{"formula": "millerite (NiS)", "sg": "R3m", "xc": "DFT-r2SCAN", "PDOS(EF) of nickel 3d orbitals per eV per atom of Ni": 0.41, "PDOS(EF) of sulfur 3p orbitals per eV per atom of S": 0.29}
{"formula": "La3Pt3Ga8", "sg": "C2/m", "xc": "DFT-r2SCAN", "PDOS(EF) of lanthanum 5d orbitals per eV per atom of La": 0.53, "PDOS(EF) of lanthanum 4f orbitals per eV per atom of La": 0.089, "PDOS(EF) of platinum 5d orbitals per eV per atom of Pt": 0.21, "PDOS(EF) of gallium 4s orbitals per eV per atom of Ga": 0.045, "PDOS(EF) of gallium 4p orbitals per eV per atom of Ga": 0.28}